{"compound": "HfNb2NiSi4", "space_group": "Pm, monoclinic", "method": "LAK", "mean density of states in a window of roughly ±0.2 eV centred on E_F [states/eV per atom]": 0.335}
{"compound": "W5Rh", "space_group": "P4/mmm, tetragonal", "method": "optB86b-vdW", "mean density of states in a window of roughly ±0.2 eV centred on E_F [states/eV per atom]": 1.051}
{"compound": "BaSrMg2Si2", "space_group": "P4mm, tetragonal", "system": "under uniaxial strain of -2.4% in the [100] direction", "method": "r²SCAN", "mean density of states in a window of roughly ±0.2 eV centred on E_F [states/eV per atom]": 0.067, "strain energy per atom [meV per atom]": 4.049, "uniaxial normal stress (compression negative) [GPa]": -1.998}
{"compound": "ordered Sn0.5Ge0.5", "space_group": "Imm2, orthorhombic", "method": "OFR2", "mean density of states in a window of roughly ±0.2 eV centred on E_F [states/eV per atom]": 0.027}
{"compound": "YGa3", "space_group": "Pm-3m, cubic", "system": "biaxially strained by -2% in the (001) plane", "method": "PBEsol", "mean density of states in a window of roughly ±0.2 eV centred on E_F [states/eV per atom]": 0.408, "Fermi velocity averaged over the Fermi surface [10⁵ m/s]": 7.343, "strain energy per atom [meV per atom]": 9.115, "average in-plane stress (σ_xx + σ_yy)/2 (tensile > 0) [GPa]": -3.692}
{"compound": "In3WTe2", "space_group": "I4/mmm, tetragonal", "method": "r2SCAN-L", "mean density of states in a window of roughly ±0.2 eV centred on E_F [states/eV per atom]": 0.717}
{"compound": "MgSn2", "space_group": "R32, rhombohedral", "method": "PBEsol", "remark": "doubtful", "mean density of states in a window of roughly ±0.2 eV centred on E_F [states/eV per atom]": 0.478, "Drude plasma energy ħω_p along the c axis [eV]": 6.625}
{"compound": "Ga4NAs3", "space_group": "Cm", "system": "+0.75% shear strain between [010] and [100]", "method": "LDA", "mean density of states in a window of roughly ±0.2 eV centred on E_F [states/eV per atom]": 0.052}
{"compound": "Ir4Cu3", "space_group": "R3, rhombohedral", "method": "PBEsol+SOC", "mean density of states in a window of roughly ±0.2 eV centred on E_F [states/eV per atom]": 0.945}
{"compound": "VO", "space_group": "P4/nmm, tetragonal", "method": "r²SCAN", "mean density of states in a window of roughly ±0.2 eV centred on E_F [states/eV per atom]": 0.668, "Fermi velocity averaged over the Fermi surface [10⁵ m/s]": 3.800}
{"compound": "PtNi2CuAl4", "space_group": "P4mm", "system": "(110) surface, 8.2 Å film", "method": "r²SCAN", "mean density of states in a window of roughly ±0.2 eV centred on E_F [states/eV per atom]": 0.441}
{"compound": "WPd4", "space_group": "R-3m, rhombohedral", "method": "PBEsol", "mean density of states in a window of roughly ±0.2 eV centred on E_F [states/eV per atom]": 1.203}
{"compound": "Hf3NbC4", "space_group": "P4/mmm, tetragonal", "system": "lattice fixed to that of Hf3ZrC4", "method": "r²SCAN", "mean density of states in a window of roughly ±0.2 eV centred on E_F [states/eV per atom]": 0.205}
{"compound": "RhNiHg2", "space_group": "P4/mmm, tetragonal", "method": "vdW-DF3-opt2", "mean density of states in a window of roughly ±0.2 eV centred on E_F [states/eV per atom]": 0.325, "Fermi velocity averaged over the Fermi surface [10⁵ m/s]": 5.586}
{"compound": "HfZrSn", "space_group": "I4mm, tetragonal", "method": "WC", "mean density of states in a window of roughly ±0.2 eV centred on E_F [states/eV per atom]": 0.565, "Fermi velocity averaged over the Fermi surface [10⁵ m/s]": 2.993}
{"compound": "Mo2VSe6", "space_group": "C2/m, monoclinic", "method": "optB88-vdW", "mean density of states in a window of roughly ±0.2 eV centred on E_F [states/eV per atom]": 0.435, "electron spin polarization in an energy window around E_F [%]": 39.84, "largest atomic spin magnetic moment [μB]": 0.572}